- Li3Ba2TaN4 (#15): r2SCAN crystallographic density Dx 5.73 g/cm³
- MnPd3Sn (C2/c): r2SCAN crystallographic density Dx 10.2 g/cm³
- InAsSe3 (#62): r2SCAN+rVV10 crystallographic density Dx 5.28 g/cm³, ΔE vs. competing phases 55 meV per atom, atomization energy per atom 3.11 eV atom⁻¹
- YTi4N5 (#12): r2SCAN crystallographic density Dx 5.58 g/cm³, ΔE vs. competing phases 47 meV per atom, atomization energy per atom 6.58 eV atom⁻¹, DOS at EF 0.33 per eV per atom
- BaSrNi2Si2 (#99): PBEsol crystallographic density Dx 4.572 g/cm³, ⟨dNN⟩ 2.593 angstrom, lattice constant a 3.979 angstrom, unit-cell edge length c 9.142 angstrom, ⟨dNN⟩ (Sr site, 9-fold coordination) 3.269 angstrom
- BeTiCl4 (#63): r2SCAN+U+rVV10 crystallographic density Dx 2.61 g/cm³
- rock-salt ScN (Fm-3m): r2SCAN crystallographic density Dx 4.30 g/cm³, ΔE vs. competing phases -280 meV per atom, atomization energy per atom 6.59 eV atom⁻¹; vs experiment: density = 4.21 g/cm³ (cubic, theoretical (fully dense) density), cohesive energy = 6.7 eV per atom (rock-salt)
- K3AgBr3I (Cm): r2SCAN crystallographic density Dx 3.406 g/cm³, ⟨dNN⟩ 2.964 angstrom, lattice constant a 9.530 angstrom, b-axis lattice constant 9.539 angstrom, unit-cell edge length c 7.845 angstrom, ∠(a, c) of the conventional cell 126.0 °